Calculated properties

MgAlGaSe₄ (P2), 2 + 2 superlattice by TM (remark: doubtful) → orientationally averaged effective hole mass (harmonic average) 1.078 m_e
C₂₃H₂₂O₅ (P1) by r2SCAN+rVV10 → NN H–O separation 0.98 Å, NN C–H separation 1.08 Å, NN C–O separation 1.22 Å, nearest-neighbour C–C distance 1.34 Å
Cu₃ZnGa₂ (P4/mmm) by HSE → ΔEf -0.08 eV per atom
strontium triarsenide (SrAs₃) (C2/m) by r2SCAN+rVV10 → computed electronic band gap 0.00 eV
Nb₂CrFe (Fm3̄m) by r²SCAN (remark: metallic, and in good metals electrons carry most of the heat) → B/G 2.41, longitudinal sound velocity vL 6.04 km s⁻¹, transverse sound velocity 3.12 km s⁻¹, average sound velocity 3.50 km s⁻¹, TD 427 K, amorphous limit of the lattice thermal conductivity 1.2 W m-1 K-1
caesium magnesium chloride (CsMgCl₃) (P6₃/mmc) by r2SCAN+rVV10 (remark: without LO-TO splitting) → highest Γ-point phonon frequency 389 cm⁻¹
Y₈GaGe₃Te₄ (R3̄m), neutral Y vacancy (V_Y) (next to 3 Ge and 3 Te), 32-atom cell by GGA-PBEsol → near-Fermi-level density of states (DOS, window half-width ≈ 0.4 eV) 0.553 states/eV per atom
Ti6RhSb2 (P-62m) by r²SCAN → reflectance at a wavelength of 450 nm 49 %, reflectance at a wavelength of 550 nm 50 %, reflectance at a wavelength of 633 nm 56 %, reflectance at a wavelength of 650 nm 57 %
SrCaLa₂Rh (P4/mmm) by MACE-MPA-0 (machine-learned potential) → softest optical mode frequency at q = 0 (negative if unstable) 38.51 cm⁻¹
C5H9LiO2 (P21/c) by r2SCAN+rVV10 → single-crystal elastic constant C11 24.0 GPa, single-crystal elastic constant C12 9.5 GPa, single-crystal elastic constant C13 10.5 GPa, single-crystal elastic constant C22 25.7 GPa, single-crystal elastic constant C23 8.4 GPa, single-crystal elastic constant C33 15.4 GPa
MgCuGaTe3 (Cm) by DFT-LDA → computed lowest direct band-gap energy E_dir 0.413 eV
MgHfIrAl (F-43m) by r²SCAN → vibrational Helmholtz energy A_vib at 50 K 38 meV atom⁻¹, vibrational Helmholtz energy A_vib at 100 K 35 meV atom⁻¹, vibrational Helmholtz energy A_vib at 200 K 19 meV atom⁻¹, vibrational Helmholtz energy A_vib at 298 K -8 meV atom⁻¹, vibrational Helmholtz energy A_vib at 600 K -130 meV atom⁻¹, vibrational Helmholtz energy A_vib at 1000 K -350 meV atom⁻¹
calcium metatantalate (CaTa₂O₆) (P4/mmm) by DD-RSH-CAM → computed lowest direct band-gap energy E_dir 5.115 eV
ZrAu₂Al (Fm3̄m) by GGA-PBEsol → mean atomic volume 17.7 Å^3/atom
Ca₂LaInN (P4/mmm) by r2SCAN+rVV10 → K 59.2 GPa
emplectite BiCuS₂, S vacancy (V_S), site 4c at 0.38 0.25 0.68 by DD-RSH-CAM (remark: further charges may be stable) → transition level (2+/0) above Ev 0.57 eV, transition level (2+/0) below Ec 0.90 eV